Computed values

| Compound | Space group | Method | Remark | Result |
|---|---|---|---|---|
| MnZn2CoSe4 | P-42m | PBEsol | doubtful | conventional cell volume 169.7 Å³; number of formula units Z 1 |
| NbP | I4_1md | CHGNet 0.3.0 (machine-learned potential) | - | unit cell volume 129.3 Å³; number of atoms in the cell 8 |
| Li2SrSiS4 | I-42m | r2SCAN | - | unit cell volume 327.7 Å³; number of atoms in the cell 16 |
| InPt5 | P-62m | r2SCAN | - | conventional cell volume 95.87 Å³; number of atoms in the cell 6 |
| ZrSnCl6 | R-3 | HSE06 | - | unit cell volume (hexagonal axes, Z = 3) 702.3 Å³; volume per atom 29.26 Å³ |
| AlH2SBr3 | Pmn2_1 | r²SCAN+rVV10 | - | cell volume (14 atoms) 338.9 Å³ |
| SnCu2S3 | Imm2 | PBEsol | - | unit cell volume (12 atoms) 234.3 Å³ |
| AuYBa2O6 | Fm-3m | r²SCAN+D3(BJ)-ATM | - | conventional cell volume 586.3 Å³; number of formula units Z 4 |
| Rh2Co3Ta3 | Amm2 | TM | - | unit cell volume 220.9 Å³; number of atoms in the cell 16 |
| HfNb2TaC4 | Pmm2 | r2SCAN | - | unit-cell volume (8 atoms) 91.89 Å³; volume per atom 11.49 Å³ |
| BaPo2 | I4/mcm | r²SCAN+rVV10 | - | unit cell volume (Z = 4) 498.1 Å³ |
| Bi4Te3SSe2 | Pm | MACE-MPA-0+D3(BJ) (machine-learned potential) | - | unit cell volume 308.6 Å³; number of formula units Z 1 |
| SnSSe | I212121 | PET-OMAD-S (machine-learned potential) | - | cell volume 345.2 Å³; number of atoms in the cell 12; volume per atom 28.77 Å³ |
| Rb2AuCuTe2 | P-6m2 | r2SCAN | - | unit-cell volume (Z = 1) 196.4 Å³; volume per atom 32.73 Å³ |
| Al2AsSb | R3m | PBE | - | unit cell volume (hexagonal axes) 323.2 Å³; number of formula units Z 3 |
| Au2BaSiS4 | I222 | r2SCAN | - | cell volume 396.2 Å³; number of atoms in the cell 16; volume per atom 24.76 Å³ |